Computed values

rVV10 run on C₁₀H₈Br₂I₂Sb₂Pt (P1̄, No. 2) finished: volume of the unit cell = 402.6 Å³, number of atoms in the cell = 25
Stillinger-Weber (force field) run on Zn5S3Te2 (C2) finished: volume of the unit cell = 467.1 Å³, number of formula units Z = 2, volume per atom = 23.35 Å³
PET-MAD-S 1.6 (machine-learned potential) run on antifluorite Rb2S (Fm-3m) finished: volume of the unit cell = 466.5 Å³, number of atoms in the cell = 12
SevenNet-0 (machine-learned potential) run on In₃Co₄Mn (C2/m, No. 12) finished: volume of the unit cell = 229.8 Å³, number of atoms in the cell = 16
mBEEF run on Pt₄Ir (I4/m, No. 87) finished: volume of the unit cell = 143.9 Å³, number of atoms in the cell = 10
r2SCAN0 run on Na₂CsP (Pmmn, No. 59) finished: volume of the unit cell (8 atoms) = 252.8 Å³
PET-MAD-S 1.6 (machine-learned potential) run on YCdRbCl₆ (P312, No. 149) finished: volume of the unit cell (Z = 1) = 297.0 Å³
MACE-MPA-0 (machine-learned potential) run on Ga₃Ru₄Zr (P4/mmm, No. 123) finished: volume of the unit cell (Z = 1) = 119.4 Å³, volume per atom = 14.92 Å³
MACE-MPA-0 (machine-learned potential) run on hexagonal-diamond Ge (P6₃/mmc, No. 194) finished: volume of the unit cell (4 atoms) = 94.29 Å³
rev-vdW-DF2 run on SnS (P6₃/mmc, No. 194) finished: volume of the unit cell = 99.49 Å³, number of formula units Z = 2
r2SCAN+rVV10 run on AuBi₃Se₂ (Cmmm, No. 65) finished: volume of the unit cell (12 atoms) = 323.0 Å³
HSE06 run on Ga₄N₃As (Cm, No. 8) finished: volume of the unit cell = 221.8 Å³, number of atoms in the cell = 16
PBE+D3 run on rock-salt AgCl (Fm-3m) finished: volume of the unit cell = 168.4 Å³, number of formula units Z = 4
PET-MAD-S 1.6 (machine-learned potential) run on Al₄Ga₂P₅As (Cm, No. 8) finished: volume of the unit cell (24 atoms) = 499.7 Å³
LDA run on Ge₃C (R3m, No. 160) finished: volume of the unit cell (hexagonal axes) = 196.0 Å³, number of atoms in the cell = 12
r2SCAN+SOC run on ZnPdMgSr (R3m, No. 160) finished: volume of the unit cell (hexagonal axes) = 294.0 Å³, number of formula units Z = 3
RPBE run on α-CsPbI3 (Pm-3m) finished: volume of the unit cell (Z = 1) = 282.0 Å³
r2SCAN run on CsRbCaBr4 (I4mm) finished: volume of the unit cell = 566.2 Å³, number of atoms in the cell = 14
PBEsol run on IrTe2 (C2/m) finished: volume of the unit cell = 424.5 Å³, number of atoms in the cell = 18, volume per atom = 23.59 Å³
vdW-DF3-opt1 run on AgCu (P6̄m2, No. 187) finished: volume of the unit cell = 28.73 Å³, number of formula units Z = 1
PBEsol run on InZnCo₂Ir₂Hf₂ (P4̄m2, No. 115) finished: volume of the unit cell = 120.2 Å³, number of formula units Z = 1, volume per atom = 15.03 Å³
PET-OMat-S (machine-learned potential) run on Cd₃Mg₃SSe₅ (P3m1, No. 156) finished: volume of the unit cell = 332.8 Å³, number of atoms in the cell = 12
PBEsol run on CoCuAl2 (P4/mmm) finished: volume of the unit cell = 48.33 Å³, number of atoms in the cell = 4
rev-vdW-DF2 run on GaSb finished: volume of the unit cell = 241.2 Å³, number of atoms in the cell = 8